DFT results

formula	symmetry	theory	remark	magnetic moment [μB per formula unit]
Ni$_{3}$PdSe$_{6}$	R3	r²SCAN	-	0.00
MgGeAs2	I-42d	r2SCAN+rVV10	-	0.00
ZnPtF$_{6}$	R$\bar{3}$	r²SCAN	-	0.00
NbFe2Co8	C2/m	HSE	another spin order may be lower	19.86